Computed values

KRbGe2Br6 (space group C2/c, No. 15) was studied in r²SCAN+rVV10, where its average Bader charge of Rb equals 0.87 e, its average Bader charge of K equals 0.87 e, its average Bader charge of Ge equals 0.95 e and its average Bader charge of Br equals -0.61 e. Within r²SCAN + spin-orbit coupling, n-type carriers in NbCuK2Se4 (space group Fddd, No. 70) is found to have a thermoelectric power at room temperature and a carrier density of 1e+18 cm⁻³ of -611 μV/K, a thermoelectric power at room temperature and a carrier density of 1e+19 cm⁻³ of -413 μV/K, a thermoelectric power at room temperature and a carrier density of 1e+20 cm⁻³ of -219 μV/K and a thermoelectric power at room temperature and a carrier density of 1e+21 cm⁻³ of -63 μV/K. La5AgSe8 (space group I-4) was studied in HSE06 hybrid DFT, where its calculated largest energy gap near the Fermi level equals 2.162 eV and its calculated energy gap between occupied and unoccupied states equals 2.162 eV. Within r²SCAN shifted to the HSE06 gap, Sn7Ti3O20 (space group Cmmm, No. 65) is found to have a refractive index at 589 nm for light polarized along a of 2.08, a n (E ∥ b, λ = 589 nm) of 2.07 and a c-axis refractive index at 589 nm of 2.19. Within r²SCAN+rVV10, a MoSi2 (101)/cubic CdSe (110) stack (remark: this method failed a lab check: work of separation) is found to have an ideal work of separation of 1.24 J/m^2. N on O's site next to P on Si's site in HfSiO4 (space group I41/amd) was studied in HSE06 hybrid DFT, where its association energy ((N_O-P_Si)^{+2} formed from N_O^{+1} + P_Si^{+1}, positive = bound) equals -0.19 eV, its association energy ((N_O-P_Si)^{+1} formed from N_O^{0} + P_Si^{+1}, positive = bound) equals 0.23 eV, its association energy ((N_O-P_Si)^{0} formed from N_O^{-1} + P_Si^{+1}, positive = bound) equals 1.14 eV and its association energy ((N_O-P_Si)^{-2} formed from N_O^{-1} + P_Si^{-1}, positive = bound) equals 0.22 eV. Within r2SCAN meta-GGA, In2RhSc3 (space group Cmmm, No. 65) is found to have a real part ε_1 of the complex permittivity for 633 nm light of 2.1 and an ε″(633 nm) of 16. Pb2Ge2S3Se (space group R-3m, No. 166) was studied in DFT (PBEsol), where its softest optical mode frequency at q = 0 (negative if unstable) equals -65.85 cm^-1. CdAlSbSe (space group R3m) (at 600 K) was studied in r²SCAN+rVV10, where its lattice contribution to the thermal conductivity parallel to a equals 3.9 W/(m K), its κ_ph ∥ b equals 3.9 W/(m K) and its lattice thermal conductivity along the c axis equals 3.2 W/(m K). Within r2SCAN meta-GGA, the Gd3Si5/InAlAs2 (001) interface is found to have an interfacial energy σ of 0.07 J/m^2. NpCoBaO6 (space group P312, No. 149) was studied in r²SCAN+U, where its E above hull equals 150 meV per atom and its theoretical density equals 6.42 g/cm^3. C10H8Cl2F2N2Pt (space group P-1) was studied in DFT-LDA, where its calculated VBM–CBM gap equals 2.21 eV. Within r2SCAN meta-GGA, In2AuPdBa (space group P4/nmm, No. 129) is found to have a plasma frequency of 4.34 eV, a √⟨v_F²⟩ of 6.41 ×10⁵ m/s, a ρλ of 17.4 ×10⁻¹⁶ Ω m², a minimum plasma energy ħω_p of 3.10 eV, a largest principal plasma frequency of 4.84 eV and a product of bulk resistivity and mean free path (ρ_0λ) along the optimal axis of 13.9 ×10⁻¹⁶ Ω m². Within r2SCAN meta-GGA, half-Heusler BiNiDy (remark: signs depend on the cell's orientation) is found to have a 41 component of the linear electro-optic tensor r of 7.69 pm/V. Ce2NaBr6 (space group P-31m, No. 162) was studied in r²SCAN+U, where its width of the fully spin-polarized energy window below the VBM equals 4.08 eV and its E_CBM(opposite spin) − E_CBM equals 0.47 eV. Within HSE06 + spin-orbit coupling, holes in MgZrN2 (space group I41/amd) is found to have a thermoelectric power at 600 K and a carrier density of 1e+18 cm⁻³ of 624 μV/K, a thermoelectric power at 600 K and a carrier density of 1e+19 cm⁻³ of 427 μV/K, a thermoelectric power at 600 K and a carrier density of 1e+20 cm⁻³ of 239 μV/K and a thermoelectric power at 600 K and a carrier density of 1e+21 cm⁻³ of 96 μV/K. CuCaSb2 (space group P4/nmm, No. 129) was studied in PET-OMat-S (machine-learned potential), where its cell volume per atom equals 24.0 Å^3/atom. Within r2SCAN meta-GGA, KLi4AlO4 (space group P21/c) is found to have a nearest-neighbour bond length d(Al–O) of 1.74 Å, a nearest-neighbour bond length d(Li–O) of 1.83 Å and a nearest-neighbour bond length d(K–O) of 2.83 Å. Zn substituting for Cd in ilmenite CdSnO3 (space group R-3) (1 in 8) was studied in r2SCAN meta-GGA, where its unit-cell parameter a equals 5.472 Å, its c-axis lattice parameter equals 14.95 Å, its average distance from the impurity site to the 6 nearest atoms equals 2.265 Å and its change in cell volume per atom equals -1.448 %. Within r2SCAN meta-GGA, La5Si2Te (space group I4/mcm, No. 140) is found to have a volume magnetization μ_0M of 0.13 T and a spin polarization at the Fermi level of 3 %. spinel zinc ferrite (space group Fd-3m, No. 227) was studied in HSE06 hybrid DFT, where its calculated VBM–CBM gap equals 2.42 eV. Measurements on it find a band gap of 1.9 eV (spinel). Pd6MgSb (space group P4/mmm, No. 123) was studied in r2SCAN meta-GGA, where its bare Drude plasma energy equals 4.02 eV, its minimum unscreened ħω_p over polarizations equals 3.85 eV, its localised surface plasmon Q factor (−ε_1/ε_2) for 633 nm light equals 0.29, its percentage of solar radiation absorbed by an opaque slab equals 36 %, its T_lum (film thickness 10 nm) equals 20 % and its energy width ΔE of the hyperbolic window equals 0.00 eV. The (10-12) surface of cinnabar-type HgSe (space group P3221) (ending in Se over Hg, from the bulk band edges) was studied in r²SCAN+rVV10, where its conduction band minimum below the vacuum level equals 4.66 eV. AlGaZn14 (space group P4/mmm, No. 123) was studied in r2SCAN meta-GGA, where its interband ε_2 at 3 eV equals 14 and its interband ε_2 at 5 eV equals 1.6.